BaCu2GeS4 (P3121, No. 152), +1.6% biaxial strain in the (0001) plane
functional: GGA-PBEsol
lowest optical phonon at the zone centre (negative if imaginary): 46.29 cm⁻¹

cubic Laves phase TaCr2
functional: HSE
lowest optical phonon at the zone centre (negative if imaginary): 153.1 cm⁻¹

SrOBr (C2/m, No. 12)
functional: rVV10
lowest optical phonon at the zone centre (negative if imaginary): 58.35 cm⁻¹

ZnIn2Se4 (P-42m, No. 111)
functional: GGA-PBEsol
lowest optical phonon at the zone centre (negative if imaginary): 53.45 cm⁻¹

Zn3IrSn8 (Pm-3m, No. 221)
functional: MACE-MPA-0 (machine-learned potential)
lowest optical phonon at the zone centre (negative if imaginary): 41.74 cm⁻¹

Rb2MgSiTe4 (I-42m, No. 121)
functional: r²SCAN
lowest optical phonon at the zone centre (negative if imaginary): 48.50 cm⁻¹

rock salt ZnO (Fm-3m, No. 225), -1.5% uniaxial strain along [111], other dimensions held
functional: GGA-PBEsol
lowest optical phonon at the zone centre (negative if imaginary): 248.9 cm⁻¹
mean electronic relative permittivity: 5.353
long-wavelength refractive index (mean over directions): 2.314
birefringence (extraordinary less ordinary index): -0.009
observed: unstrained ZnO (P63mc): electronic permittivity 3.7 (optical frequencies); unstrained ZnO (hexagonal, P63mc): size of the birefringence 0.016 (at 589 nm); unstrained ZnO (zincite, P63mc): refractive index 2.013 (at 589 nm)

HfTa2WO10 (P4), on the lattice of HfV2WO10
functional: HSE
lowest optical phonon at the zone centre (negative if imaginary): 61.51 cm⁻¹

Ga2B2As2PSb (P2)
functional: r²SCAN
lowest optical phonon at the zone centre (negative if imaginary): 98.90 cm⁻¹

Mo2IrRh (P4/mmm, No. 123), +0.8% biaxial strain in the (001) plane
functional: GGA-PBEsol
lowest optical phonon at the zone centre (negative if imaginary): 122.1 cm⁻¹

Heusler Co2MnSn
functional: PET-OMat-S (machine-learned potential)
lowest optical phonon at the zone centre (negative if imaginary): 203.4 cm⁻¹

TiRh4 (I4/mmm, No. 139), on the lattice of CrRh4
functional: r²SCAN
lowest optical phonon at the zone centre (negative if imaginary): 87.54 cm⁻¹

LaTiN2 (R-3m, No. 166)
functional: HSE
lowest optical phonon at the zone centre (negative if imaginary): 110.9 cm⁻¹

Ga3AlP2Sb2 (Cmm2, No. 35), +3% uniaxial strain along [001]
functional: rVV10+SOC
lowest optical phonon at the zone centre (negative if imaginary): 63.99 cm⁻¹

SnGeO4 (Pmmm, No. 47), +4.5% uniaxial strain along [100]
functional: DFT-LDA
lowest optical phonon at the zone centre (negative if imaginary): 96.32 cm⁻¹

Cd5Sn3Se8 (R-3m)
functional: r²SCAN
lowest optical phonon at the zone centre (negative if imaginary): 43.24 cm⁻¹

Mo2Ag2Cu (I4mm), +2.4% uniaxial strain along [001], other dimensions held
functional: r²SCAN
lowest optical phonon at the zone centre (negative if imaginary): 70.01 cm⁻¹

LaTaAsO (P4/nmm, No. 129)
functional: MACE-MPA-0 (machine-learned potential)
lowest optical phonon at the zone centre (negative if imaginary): 62.08 cm⁻¹

W3Cu2 (I4/mmm, No. 139)
functional: GGA-PBEsol
lowest optical phonon at the zone centre (negative if imaginary): 104.3 cm⁻¹

Ag2Zn (I4/mmm, No. 139)
functional: optB88-vdW
remark: doubtful: the differences between the cells may be largely numerical noise or rounding
lowest optical phonon at the zone centre (negative if imaginary): 86.90 cm⁻¹

HgGaBr4 (P-1, No. 2), at 4.5 GPa
functional: r2SCAN+D3(BJ)
lowest optical phonon at the zone centre (negative if imaginary): 25.96 cm⁻¹

CaNiSn (P4/nmm), on the lattice of CaNiGe
functional: r²SCAN
lowest optical phonon at the zone centre (negative if imaginary): 62.87 cm⁻¹

GaVO4 (I-4)
functional: r²SCAN
lowest optical phonon at the zone centre (negative if imaginary): 83.29 cm⁻¹
mean electronic relative permittivity: 2.787
long-wavelength refractive index (mean over directions): 1.669
birefringence (extraordinary less ordinary index): 0.014

Sc6P3TeSe2 (C2/m, No. 12)
functional: r²SCAN
lowest optical phonon at the zone centre (negative if imaginary): 109.9 cm⁻¹